| Crystal | Space group | Theory | Result |
|---|---|---|---|
| monoclinic Na$_3$FeO$_3$ | P2$_1$/c | r2SCAN+U | mean on-site interatomic force constant (IFC) for Na 64 N/m; mean on-site interatomic force constant (IFC) for Fe 345 N/m; mean on-site interatomic force constant (IFC) for O 165 N/m |
| Ta3Sb | Pm-3n | r²SCAN | mean on-site interatomic force constant (IFC) for Ta 217 N/m; mean on-site interatomic force constant (IFC) for Sb 198 N/m |
| rhombohedral sodium metaborate (NaBO$_2$) | R$\bar{3}$c | r²SCAN | mean on-site interatomic force constant (IFC) for Na 48 N/m; mean on-site interatomic force constant (IFC) for B 664 N/m; mean on-site interatomic force constant (IFC) for O 394 N/m |
| hexagonal lithium chloride (LiCl) | P6$_3$mc | r²SCAN | mean on-site interatomic force constant (IFC) for Li 45 N/m; mean on-site interatomic force constant (IFC) for Cl 56 N/m |
| orthorhombic Sr$_3$MnAs$_3$ | Pnma | r2SCAN+rVV10 | mean on-site interatomic force constant (IFC) for Sr 70 N/m; mean on-site interatomic force constant (IFC) for Mn 101 N/m; mean on-site interatomic force constant (IFC) for As 82 N/m |
| Na2SrMgBi2 | Pmc21 | r2SCAN+rVV10 | mean on-site interatomic force constant (IFC) for Na 25 N/m; mean on-site interatomic force constant (IFC) for Sr 61 N/m; mean on-site interatomic force constant (IFC) for Mg 58 N/m; mean on-site interatomic force constant (IFC) for Bi 68 N/m |
| half-Heusler ThRhSb | - | r2SCAN+rVV10 | mean on-site interatomic force constant (IFC) for Th 175 N/m; mean on-site interatomic force constant (IFC) for Rh 75 N/m; mean on-site interatomic force constant (IFC) for Sb 127 N/m |
| SrCaY4S8 | R3m | r2SCAN+rVV10 | mean on-site interatomic force constant (IFC) for Sr 110 N/m; mean on-site interatomic force constant (IFC) for Ca 96 N/m; mean on-site interatomic force constant (IFC) for Y 139 N/m; mean on-site interatomic force constant (IFC) for S 102 N/m |
| triclinic Ag$_2$PdRuF$_8$ | P$\bar{1}$ | r²SCAN | mean on-site interatomic force constant (IFC) for Ag 58 N/m; mean on-site interatomic force constant (IFC) for Pd 326 N/m; mean on-site interatomic force constant (IFC) for Ru 660 N/m; mean on-site interatomic force constant (IFC) for F 126 N/m |
| tetragonal Cd$_2$SeS | P$\bar{4}$m2 | r2SCAN+rVV10 | mean on-site interatomic force constant (IFC) for Cd 93 N/m; mean on-site interatomic force constant (IFC) for Se 124 N/m; mean on-site interatomic force constant (IFC) for S 122 N/m |
| PdSn4 | Ccce | r²SCAN | mean on-site interatomic force constant (IFC) for Pd 98 N/m; mean on-site interatomic force constant (IFC) for Sn 68 N/m |
| orthorhombic CsSmCdSe$_3$ | Cmcm | r2SCAN+rVV10 | mean on-site interatomic force constant (IFC) for Cs 25 N/m; mean on-site interatomic force constant (IFC) for Sm 104 N/m; mean on-site interatomic force constant (IFC) for Cd 101 N/m; mean on-site interatomic force constant (IFC) for Se 91 N/m |